Simulation summary

r2SCAN+rVV10 run on Fm-3m ScAs(100) on P6/mmm YCu5(10-10) finished: work of separation per unit area = 1.76 J m-2, minimum distance across the interface d_min = 2.74 Å, contact potential difference = 0.90 eV
r2SCAN+rVV10 run on Mo(110) on WO3(−101) (monoclinic tungsten trioxide structure) (remark: this method failed its lab check) finished: interface separation energy = 1.42 J m-2, effective work of adhesion min(W_sep, 2γ_metal) = 1.42 J m-2, equilibrium contact angle = 125 °
r2SCAN+rVV10 run on tetragonal Hf3Ge(100) deposited on B2 TbMg(110), fit 3 finished: work of separation per unit area = 2.68 J m-2, minimum distance across the interface d_min = 2.91 Å, contact potential difference = -0.0392 eV
r2SCAN+rVV10 run on tetragonal TmOI(001) deposited on chalcopyrite MgGeP2(001) finished: work of separation per unit area = 0.226 J m-2, minimum distance across the interface d_min = 3.48 Å, interface dipole = -0.222 eV
r2SCAN+rVV10 run on hexagonal V2AlC(0001) deposited on cubic PbS(100) (remark: this method failed a lab check: work of separation) finished: work of separation per unit area = 3.10 J m-2
r2SCAN+rVV10 run on cubic Nb3Al2C(110) deposited on tetragonal Nb5Se4(100) finished: work of separation per unit area = 1.80 J m-2, minimum distance across the interface d_min = 2.12 Å, contact potential difference = 0.19 eV
r2SCAN+rVV10 run on monoclinic Cu2SiS3(010) deposited on cubic SrZrO3(110) finished: work of separation per unit area = 1.50 J m-2, minimum distance across the interface d_min = 1.63 Å, interface dipole = 1.57 eV
r2SCAN+rVV10 run on rock-salt NaI(100) deposited on cubic KBr(100) finished: work of separation per unit area = 0.370 J m-2, minimum distance across the interface d_min = 3.12 Å, interface dipole = 0.903 eV
r2SCAN+rVV10 run on B2 YAg(100) deposited on orthorhombic NiSi(001) finished: work of separation per unit area = 4.01 J m-2, minimum distance across the interface d_min = 2.75 Å, contact potential difference = -1.17 eV
r2SCAN+rVV10 run on fcc Al(100) deposited on chalcopyrite CaGeN2(001) (remark: this method failed a lab check: work of separation) finished: work of separation per unit area = 2.26 J m-2
r2SCAN+rVV10 run on tetragonal BiOF(001) deposited on orthorhombic GeAsSe(001) finished: work of separation per unit area = 0.32 J m-2, minimum distance across the interface d_min = 3.39 Å, interface dipole = 0.26 eV
r2SCAN+rVV10 run on tetragonal Ti5Si4(001) deposited on trirutile Bi2MgO6(100) (remark: this method failed a lab check: work of separation) finished: work of separation per unit area = 6.31 J m-2
r2SCAN+rVV10 run on monoclinic As2Te3(201) deposited on tetragonal InGaAs2(100) [zincblende (110)] finished: work of separation per unit area = 0.31 J m-2, minimum distance across the interface d_min = 3.04 Å, interface dipole = -0.36 eV
r2SCAN+rVV10 run on cubic ScAl3(100) deposited on cubic LaZn(110) finished: work of separation per unit area = 2.25 J m-2, minimum distance across the interface d_min = 2.59 Å, contact potential difference = 1.22 eV
r2SCAN+rVV10 run on cubic Ir(100) deposited on tetragonal BaWO4(001) (remark: this method failed a lab check: work of separation) finished: work of separation per unit area = 1.27 J m-2
r2SCAN+rVV10 run on hexagonal Ti5Si3(0001) deposited on trigonal Ge2Sb2Te5(0001) (remark: this method failed a lab check: work of separation) finished: work of separation per unit area = 2.07 J m-2
r2SCAN+rVV10 run on ilmenite-type CaSnO3(10-14) deposited on tetragonal AlGaAs2(112) [zincblende (110)] finished: work of separation per unit area = 1.56 J m-2, minimum distance across the interface d_min = 1.80 Å, interface dipole = -0.70 eV
r2SCAN+rVV10 run on hexagonal SrP(10-10) deposited on rhombohedral NaHoS2(10-14) finished: work of separation per unit area = 1.15 J m-2, minimum distance across the interface d_min = 2.85 Å, interface dipole = -0.972 eV
r2SCAN+rVV10 run on orthorhombic Bi2S3(100) deposited on cubic BeSe(100) finished: work of separation per unit area = 0.49 J m-2, minimum distance across the interface d_min = 2.01 Å, interface dipole = -1.26 eV
r2SCAN+rVV10 run on fcc Ac(100) deposited on cubic TaN(100) finished: work of separation per unit area = 1.77 J m-2, minimum distance across the interface d_min = 2.62 Å, contact potential difference = -0.374 eV
r2SCAN+rVV10 run on hexagonal CdSe(10-10) deposited on rhombohedral GeSb2Te4(0001) finished: work of separation per unit area = 0.336 J m-2, minimum distance across the interface d_min = 3.11 Å, interface dipole = 0.610 eV
r2SCAN+rVV10 run on rhombohedral MoS2(0001) deposited on rhombohedral InSe(0001) finished: work of separation per unit area = 0.27 J m-2, minimum distance across the interface d_min = 3.40 Å, interface dipole = 0.01 eV
r2SCAN+rVV10 run on CoAl(110)/Al-terminated 211 MAX-structured Ta2AlC(0001) interface finished: interface separation energy = 3.81 J m-2, effective work of adhesion min(W_sep, 2γ_metal) = 3.81 J m-2, equilibrium contact angle = 64.8 °, film–substrate separation = 2.09 Å
r2SCAN+rVV10 run on cubic Sc2O3(100) deposited on cubic SrTe(100) finished: work of separation per unit area = 0.988 J m-2, minimum distance across the interface d_min = 2.34 Å, interface dipole = -0.900 eV
r2SCAN+rVV10 run on cubic BeS(110) deposited on orthorhombic RuAs2(010) finished: work of separation per unit area = 0.277 J m-2, minimum distance across the interface d_min = 2.27 Å, interface dipole = -0.109 eV
r2SCAN+rVV10 run on cubic CdS(110) deposited on cubic MgAl2O4(110) finished: work of separation per unit area = 0.994 J m-2, minimum distance across the interface d_min = 2.27 Å, interface dipole = 0.395 eV
r2SCAN+rVV10 run on cubic GaAs(110) deposited on monoclinic AlGa3N4(010) [wurtzite (11-20)] finished: work of separation per unit area = 1.09 J m-2, minimum distance across the interface d_min = 1.93 Å, interface dipole = 0.000818 eV
r2SCAN+rVV10 run on Fm-3m Co2FeAl(111) on Fm-3m K2SnCl6(111) (remark: this method failed a lab check: work of separation) finished: work of separation per unit area = 1.58 J m-2
r2SCAN+rVV10 run on TiSi2(010) [Cmcm] deposited on hexagonal Li3P(0001) (remark: this method failed a lab check: work of separation) finished: work of separation per unit area = 1.36 J m-2
r2SCAN+rVV10 run on P63mc PbI2(0001) [4H polytype] on R3m InSe(0001) finished: work of separation per unit area = 0.168 J m-2, minimum distance across the interface d_min = 3.74 Å, interface dipole = -0.0597 eV
r2SCAN+rVV10 run on fcc Cu(100) deposited on wolframite InNbO4(010) (remark: this method failed a lab check: work of separation) finished: work of separation per unit area = 1.45 J m-2
r2SCAN+rVV10 run on P6/mmm MgB2(10-11) on P-6m2 NbN(10-10) finished: work of separation per unit area = 2.79 J m-2, minimum distance across the interface d_min = 1.51 Å, contact potential difference = -1.97 eV